Calculated properties

Compound & Symmetry & Case & Functional & Remark & Result \\
\hline
Mg2SnSe4 & Cmmm & - & r²SCAN+rVV10 & - & density ρ 4.92 g/cm^3; E_hull (compound itself excluded from the hull) 4 meV/atom; atomization energy per atom 3.57 eV per atom \\
AlAuHf (11-20) surface & P-6m2 & 11.0 Å thick layer & r2SCAN meta-GGA & - & near-Fermi-level density of states (DOS, window half-width ≈ 0.2 eV) 0.686 states/eV per atom \\
Ge4Pd3Sr2Zn & P-4m2 & uniaxial [001] strain of +1% & AM05 & - & near-Fermi-level density of states (DOS, window half-width ≈ 0.2 eV) 0.462 states/eV per atom \\
Ba2Mn2As2O & C2/m & at 300 K & r2SCAN meta-GGA & - & ω at 50% κph accumulation 48 cm-1; ω at 90% κph accumulation 103 cm-1 \\
C20H30Se & C2 & - & r²SCAN+rVV10 & - & principal component of the electric field gradient at the selenium site -58.0 ×10²¹ V/m²; asymmetry parameter of the electric field gradient at Se 0.43 \\
Ba2Pt4Ga3Ge & P-4m2 & - & r2SCAN meta-GGA & - & density ρ 10.6 g/cm^3 \\
Pd7Pt4Ta & P-1 & - & r2SCAN meta-GGA & - & principal component of the electric field gradient at the tantalum site -13.8 ×10²¹ V/m²; asymmetry parameter of the electric field gradient at Ta 0.80; Ta quadrupolar coupling magnitude 1056 MHz; frequency of the uppermost Ta NQR line 211 MHz \\
gamma′-Co3Ta & - & antimony-on-tantalum substitution (Sb_Ta), sublattice concentration 1/8 & HSE03 & - & near-Fermi-level density of states (DOS, window half-width ≈ 0.4 eV) 0.400 states/eV per atom \\
B4Fe2Ti & Immm & - & r2SCAN meta-GGA & - & principal component of the electric field gradient at the titanium site -1.96 ×10²¹ V/m²; asymmetry parameter of the electric field gradient at Ti 0.32; Ti quadrupolar coupling magnitude 11.7 MHz; frequency of the uppermost Ti NQR line 2.48 MHz; principal component of the electric field gradient at the iron site -4.17 ×10²¹ V/m²; asymmetry parameter of the electric field gradient at Fe 0.45 \\
NbPt2 & I4/mmm & - & GAM & without LO-TO splitting & highest-frequency Γ mode without LO–TO splitting 189 cm-1 \\
As3Pd4Sb (11-21) surface & P-6m2 & - & DFT (PBEsol) & - & vacuum work function 4.76 eV \\
BaSr4Ti5O15 & P4/mmm & O vacancy, site 2h at 0.5 0.5 0.2 & r²SCAN with HSE06 band edges & further charges may be stable; The perfect crystal gains by a distortion that a defect or a carrier set off in another calculation, so it is probably unstable at 0 K, and these numbers are for the undistorted form & trap level Et − Ev (+2/+1) 3.29 eV; trap depth Ec − Et (+2/+1) 0.00 eV; trap level Et − Ev (+1/0) 3.29 eV; trap depth Ec − Et (+1/0) 0.00 eV \\